Computed values

Ca2LaScS4 (P2/m) / r2SCAN / electric field gradient V_zz at La: -2.47 ×10²¹ V/m² / η of the EFG at La: 0.24 / magnitude of e²qQ/h at the La site: 12.3 MHz / maximum lanthanum nuclear quadrupole resonance (NQR) frequency: 2.62 MHz / electric field gradient V_zz at Sc: -0.40 ×10²¹ V/m² / η of the EFG at Sc: 0.54
YZr2As3 (Immm) / r2SCAN / electric field gradient V_zz at Y: -2.51 ×10²¹ V/m² / η of the EFG at Y: 0.35 / electric field gradient V_zz at Zr: 1.57 ×10²¹ V/m² / η of the EFG at Zr: 0.52 / magnitude of e²qQ/h at the Zr site: 6.66 MHz / maximum zirconium nuclear quadrupole resonance (NQR) frequency: 1.91 MHz
La2Ni5Si4 (Fmmm) / r2SCAN / electric field gradient V_zz at La: 14.3 ×10²¹ V/m² / η of the EFG at La: 0.20 / magnitude of e²qQ/h at the La site: 71.0 MHz / maximum lanthanum nuclear quadrupole resonance (NQR) frequency: 15.2 MHz / electric field gradient V_zz at Si: 3.17 ×10²¹ V/m² / η of the EFG at Si: 0.67
CsBa2(N3)5 (Pnma) / r2SCAN / electric field gradient V_zz at Cs: 5.67 ×10²¹ V/m² / η of the EFG at Cs: 0.17 / magnitude of e²qQ/h at the Cs site: 0.470 MHz / maximum cesium nuclear quadrupole resonance (NQR) frequency: 0.100 MHz / electric field gradient V_zz at Ba: 4.59 ×10²¹ V/m² / η of the EFG at Ba: 0.61
K4La6OsI14 (P4/mnc) / r²SCAN+rVV10 / electric field gradient V_zz at K: -0.90 ×10²¹ V/m² / η of the EFG at K: 0.44 / magnitude of e²qQ/h at the K site: 1.31 MHz / maximum potassium nuclear quadrupole resonance (NQR) frequency: 0.674 MHz
Ca2BiO4 (Fd-3m) / r2SCAN / electric field gradient V_zz at Ca: 1.28 ×10²¹ V/m² / η of the EFG at Ca: 0.00 / magnitude of e²qQ/h at the Ca site: 1.26 MHz / maximum calcium nuclear quadrupole resonance (NQR) frequency: 0.270 MHz / electric field gradient V_zz at O: 10.4 ×10²¹ V/m² / η of the EFG at O: 0.00
MgVPt2 (P4/mmm) / r2SCAN / electric field gradient V_zz at Mg: -0.23 ×10²¹ V/m² / η of the EFG at Mg: 0.52 / magnitude of e²qQ/h at the Mg site: 1.13 MHz / maximum magnesium nuclear quadrupole resonance (NQR) frequency: 0.323 MHz / electric field gradient V_zz at V: 3.52 ×10²¹ V/m²
CaPtF6 (R-3) / r2SCAN / electric field gradient V_zz at Ca: -0.80 ×10²¹ V/m² / η of the EFG at Ca: 0.00 / magnitude of e²qQ/h at the Ca site: 0.789 MHz / maximum calcium nuclear quadrupole resonance (NQR) frequency: 0.169 MHz / electric field gradient V_zz at F: 21.4 ×10²¹ V/m² / η of the EFG at F: 0.06
WRh2Pd (Pmmn) / r2SCAN / electric field gradient V_zz at W: 6.12 ×10²¹ V/m² / η of the EFG at W: 0.26 / electric field gradient V_zz at Rh: -2.35 ×10²¹ V/m² / η of the EFG at Rh: 0.35 / electric field gradient V_zz at Pd: 3.27 ×10²¹ V/m² / η of the EFG at Pd: 0.48
Ca6As3P (P2_1/c) / r²SCAN+rVV10 / electric field gradient V_zz at P: 2.31 ×10²¹ V/m² / η of the EFG at P: 0.81
SrCuF6 (R-3m) / r2SCAN / electric field gradient V_zz at Sr: -2.07 ×10²¹ V/m² / η of the EFG at Sr: 0.10 / magnitude of e²qQ/h at the Sr site: 15.2 MHz / maximum strontium nuclear quadrupole resonance (NQR) frequency: 2.54 MHz / electric field gradient V_zz at Cu: 0.33 ×10²¹ V/m² / η of the EFG at Cu: 0.95
TiTaSn4 (I4/mcm) / r2SCAN / electric field gradient V_zz at Ti: -8.12 ×10²¹ V/m² / η of the EFG at Ti: 0.00 / magnitude of e²qQ/h at the Ti site: 48.5 MHz / maximum titanium nuclear quadrupole resonance (NQR) frequency: 10.4 MHz / electric field gradient V_zz at Ta: -13.7 ×10²¹ V/m² / η of the EFG at Ta: 0.00
C34H20CaO8 (P-1) / r²SCAN+rVV10 / electric field gradient V_zz at Ca: -1.48 ×10²¹ V/m² / η of the EFG at Ca: 0.67 / magnitude of e²qQ/h at the Ca site: 1.46 MHz / maximum calcium nuclear quadrupole resonance (NQR) frequency: 0.297 MHz
Ba2LaS3 (P-3m1) / r²SCAN+rVV10 / electric field gradient V_zz at Ba: -3.61 ×10²¹ V/m² / η of the EFG at Ba: 0.00 / magnitude of e²qQ/h at the Ba site: 20.6 MHz / maximum barium nuclear quadrupole resonance (NQR) frequency: 10.3 MHz / electric field gradient V_zz at La: 3.77 ×10²¹ V/m² / η of the EFG at La: 0.00
CaYZn2 (P4/mmm) / r2SCAN / electric field gradient V_zz at Zn: 2.22 ×10²¹ V/m² / η of the EFG at Zn: 0.98 / magnitude of e²qQ/h at the Zn site: 6.56 MHz / maximum zinc nuclear quadrupole resonance (NQR) frequency: 1.74 MHz
KPbAs (P6_3mc) / r²SCAN+rVV10 / electric field gradient V_zz at K: -0.42 ×10²¹ V/m² / η of the EFG at K: 0.00 / magnitude of e²qQ/h at the K site: 0.619 MHz / maximum potassium nuclear quadrupole resonance (NQR) frequency: 0.309 MHz / electric field gradient V_zz at Pb: -25.3 ×10²¹ V/m² / η of the EFG at Pb: 0.00
Pb2CoTeO6 (R-3) / r²SCAN+U / electric field gradient V_zz at Pb: 7.85 ×10²¹ V/m² / η of the EFG at Pb: 0.07 / electric field gradient V_zz at Co: 8.28 ×10²¹ V/m² / η of the EFG at Co: 0.02 / magnitude of e²qQ/h at the Co site: 84.1 MHz / maximum cobalt nuclear quadrupole resonance (NQR) frequency: 18.0 MHz
Sc5P4O (I4) / r2SCAN / electric field gradient V_zz at P: 0.71 ×10²¹ V/m² / η of the EFG at P: 0.16 / electric field gradient V_zz at O: -2.93 ×10²¹ V/m² / η of the EFG at O: 0.00 / magnitude of e²qQ/h at the O site: 1.82 MHz / maximum oxygen nuclear quadrupole resonance (NQR) frequency: 0.545 MHz
Ca3Pd9B2As (P-3m1) / r2SCAN / electric field gradient V_zz at B: -0.05 ×10²¹ V/m² / η of the EFG at B: 0.00 / magnitude of e²qQ/h at the B site: 0.046 MHz / maximum boron nuclear quadrupole resonance (NQR) frequency: 0.023 MHz / electric field gradient V_zz at As: -4.28 ×10²¹ V/m² / η of the EFG at As: 0.00
Cu7GaSi2 (I4/mmm) / r2SCAN / electric field gradient V_zz at Ga: -0.97 ×10²¹ V/m² / η of the EFG at Ga: 0.00 / magnitude of e²qQ/h at the Ga site: 4.01 MHz / maximum gallium nuclear quadrupole resonance (NQR) frequency: 2.01 MHz / electric field gradient V_zz at Si: 1.96 ×10²¹ V/m² / η of the EFG at Si: 0.00
CuRhSe4 (C2/m) / r2SCAN / electric field gradient V_zz at Cu: -5.80 ×10²¹ V/m² / η of the EFG at Cu: 0.15 / magnitude of e²qQ/h at the Cu site: 30.9 MHz / maximum copper nuclear quadrupole resonance (NQR) frequency: 15.5 MHz / electric field gradient V_zz at Rh: -1.33 ×10²¹ V/m² / η of the EFG at Rh: 0.39
Hf3Zr3IrBi2 (P-62m) / r2SCAN / electric field gradient V_zz at Hf: -13.7 ×10²¹ V/m² / η of the EFG at Hf: 0.56 / magnitude of e²qQ/h at the Hf site: 1118 MHz / maximum hafnium nuclear quadrupole resonance (NQR) frequency: 232 MHz / electric field gradient V_zz at Zr: 6.70 ×10²¹ V/m² / η of the EFG at Zr: 0.77
Ba3ScRhO6 (R-3c) / r2SCAN / electric field gradient V_zz at Ba: 12.2 ×10²¹ V/m² / η of the EFG at Ba: 0.11 / magnitude of e²qQ/h at the Ba site: 69.5 MHz / maximum barium nuclear quadrupole resonance (NQR) frequency: 34.8 MHz / electric field gradient V_zz at Sc: -5.49 ×10²¹ V/m² / η of the EFG at Sc: 0.00
TiTaNi3 (C2/m) / r2SCAN / electric field gradient V_zz at Ti: 1.54 ×10²¹ V/m² / η of the EFG at Ti: 0.30 / magnitude of e²qQ/h at the Ti site: 9.17 MHz / maximum titanium nuclear quadrupole resonance (NQR) frequency: 1.95 MHz / electric field gradient V_zz at Ta: 7.87 ×10²¹ V/m² / η of the EFG at Ta: 0.70